Ta3Co16 (No. 146) by DFT-r2SCAN → unit cell volume (hexagonal axes) 669.8 Å³, number of atoms in the cell 57
CsIn(SeO3)2 (No. 166) by r2SCAN+rVV10 → unit cell volume (hexagonal axes) 527.4 Å³, number of formula units Z 3
Hg4SiTe6 (P213) by r2SCAN+rVV10 → unit cell volume 1459 Å³, number of formula units Z 4, volume per atom 33.15 Å³
BaHgSe2 (No. 26) by rev-vdW-DF2 → unit cell volume (16 atoms) 498.7 Å³
YRhZn (Cmcm) by DFT-r2SCAN → unit cell volume 225.0 Å³, number of formula units Z 4
TaWO4 (No. 65) by DFT-PBE → unit cell volume (12 atoms) 139.4 Å³, volume per atom 11.62 Å³
scheelite-type NaReO4 by DFT-PBEsol → unit cell volume 334.6 Å³, number of formula units Z 4, volume per atom 13.94 Å³
Al7P4SbAs2 (No. 1) by BEEF-vdW → unit cell volume (14 atoms) 319.2 Å³
CuCl (No. 129) by PBE+D3(BJ) → unit cell volume (4 atoms) 72.76 Å³, volume per atom 18.19 Å³
Ga5Al2Sb7 (No. 119) by PET-OMat-S (machine-learned potential) → unit cell volume (Z = 2) 842.2 Å³
LaH2Cl (No. 191) by DFT-PBE → unit cell volume 84.09 Å³, number of formula units Z 1
ScAlO3 (No. 161) by SevenNet-0 (machine-learned potential) → unit cell volume (hexagonal axes, Z = 6) 301.8 Å³
Sc4Ru3Pd (No. 123) by DFT-PBEsol → unit cell volume 129.0 Å³, number of formula units Z 1
ZrBi (Pm-3m) by r2SCAN+rVV10 → unit cell volume (Z = 1) 47.82 Å³
TiAlRu2 (No. 12) by GAM → unit cell volume (8 atoms) 111.7 Å³, volume per atom 13.96 Å³
HfZr3Se8 (P-43m) by DFT (LDA) → unit cell volume 275.5 Å³, number of formula units Z 1
MnGeF6 (No. 2) by DFT-HSE06 → unit cell volume (Z = 1) 111.0 Å³
Li2NiO2 (No. 164) by DFT-r2SCAN → unit cell volume (Z = 1) 41.30 Å³, volume per atom 8.260 Å³
NaCuScCl5 (C2/c) by DFT-r2SCAN → unit cell volume (Z = 4) 770.9 Å³, volume per atom 24.09 Å³
NiAs-type ScTe (No. 194) by DFT-PBEsol → unit cell volume (4 atoms) 98.13 Å³
SnGe7 (P-43m) by DFT-PBEsol → unit cell volume 194.1 Å³, number of formula units Z 1
TbNbO4 (P2/c) by DFT-r2SCAN → unit cell volume 178.8 Å³, number of atoms in the cell 12
AuGeP2 (No. 122) by vdW-DF3-opt2 → unit cell volume (Z = 4) 336.5 Å³
ordered K0.5Rb0.5CdRhCl6 (No. 5) by PET-OMat-S (machine-learned potential) → unit cell volume 1077 Å³, number of atoms in the cell 36
Li2WO4 (No. 227) by DFT-PBE → unit cell volume 625.0 Å³, number of atoms in the cell 56, volume per atom 11.16 Å³
cubic Laves phase SrAl2 by vdW-DF-cx → unit cell volume (24 atoms) 556.4 Å³, volume per atom 23.18 Å³
Ga3Se4 (P2/m) by r2SCAN+rVV10 → unit cell volume (Z = 2) 355.9 Å³
orthorhombic-I ZrO2 (No. 61) by DFT-r2SCAN → unit cell volume 283.4 Å³, number of atoms in the cell 24
Ta3V3CN2 (P3m1) by r2SCAN+SOC → unit cell volume 108.7 Å³, number of formula units Z 1, volume per atom 12.08 Å³
La2Ir3PdSb4 (No. 115) by DFT-r2SCAN → unit cell volume (Z = 1) 221.6 Å³
Nb4P2S21 (No. 5) by r2SCAN+rVV10 → unit cell volume 2490 Å³, number of formula units Z 4, volume per atom 23.06 Å³
PdBe3 (No. 194) by DFT-r2SCAN → unit cell volume 77.68 Å³, number of atoms in the cell 8